{"compound": "K3Cd2Cl7", "space_group": "I4/mmm", "method": "HSE06", "calculated direct gap Eg^dir [eV]": 4.51, "calculated SOC-corrected band gap [eV]": 3.95}
{"compound": "Tl2ReBr6", "space_group": "Fm-3m", "method": "HSE06", "calculated direct gap Eg^dir [eV]": 2.74}
{"compound": "double perovskite Ba2MgTeO6", "method": "HSE06", "calculated direct gap Eg^dir [eV]": 3.94, "calculated SOC-corrected band gap [eV]": 3.94, "calculated lowest direct energy gap with spin–orbit effects [eV]": 3.94}
{"compound": "Tl2Ag2PdO6", "space_group": "C2/m", "method": "HSE06", "calculated direct gap Eg^dir [eV]": 1.43, "calculated SOC-corrected band gap [eV]": 1.35, "calculated lowest direct energy gap with spin–orbit effects [eV]": 1.42}
{"compound": "Lu4Cu4Mn3FeSc4O20", "space_group": "P1", "method": "r²SCAN+U", "calculated direct gap Eg^dir [eV]": 1.21}
{"compound": "Li2TlGaSe4", "space_group": "I-4", "method": "HSE06", "calculated direct gap Eg^dir [eV]": 2.20, "calculated SOC-corrected band gap [eV]": 2.07, "calculated lowest direct energy gap with spin–orbit effects [eV]": 2.07}
{"compound": "CoCl2·2H2O", "space_group": "C2/m", "method": "GW (G₀W₀@r²SCAN)", "calculated direct gap Eg^dir [eV]": 4.47, "calculated SOC-corrected band gap [eV]": 4.37, "QP renormalization factor Z_VBM": 0.70, "spectral weight of the quasiparticle peak at the CBM": 0.69}
{"compound": "C12H11IO", "space_group": "P-1", "method": "r²SCAN+rVV10", "calculated direct gap Eg^dir [eV]": 3.78, "calculated SOC-corrected band gap [eV]": 3.69}